Computed values

When Li2CdSiS4 (I-4) is calculated with GGA-PBEsol, the unit cell volume is 326.9 Å³, the number of atoms in the cell is 16 and the volume per atom is 20.43 Å³. When AgIrS2 (R-3m) is calculated with MACE-MPA-0 (machine-learned potential), the unit-cell volume (hexagonal axes) is 245.1 Å³ and the number of formula units Z is 3. When hexagonal yttrium orthoaluminate (P6₃/mmc, No. 194) is calculated with GGA-PBE, the conventional cell volume is 119.9 Å³ and the number of formula units Z is 2. When tetragonal AcBiTe (I4/mmm, No. 139) is calculated with r2SCAN meta-GGA, the cell volume is 428.9 Å³ and the number of formula units Z is 4.